DFT results

With GFN1-xTB (tight binding), we obtain for trigonal Mo3S3Se2Te in P3m1 (ε_[1-100] = +0.8%, uniaxial) (remark: doubtful: it relaxed to a cell whose proportions differ from the given one's by over 8%) a strain-induced change in total energy of 0.503 meV/atom and a σ (uniaxial, tension positive) of 1.066 GPa.

Calculations on Sn9Ge3Si8 in C2 (+1% uniaxial strain along [001]) with BEEF-vdW yield a strain-induced change in total energy of 0.538 meV/atom and a σ (uniaxial, tension positive) of 0.650 GPa.